DFT results

Within HSE06 + SOC, an Al$_{0.75}$In$_{0.25}$P/GaP$_{0.0625}$As$_{0.9375}$ heterostructure on a (001) GaAs substrate is found to have a conduction-band offset (GaP0.0625As0.9375 minus Al0.75In0.25P) of 0.109 eV, a valence-band offset (Al0.75In0.25P minus GaP0.0625As0.9375) of -0.804 eV, a computed bandgap of Al0.75In0.25P of 2.049 eV and a computed bandgap of GaP0.0625As0.9375 of 1.354 eV.